Computed values

With r2SCAN meta-GGA, we obtain for a L10 FeNi(110) slab (7.0 Å film) a magnetization M of 1.82 Bohr magnetons per atom.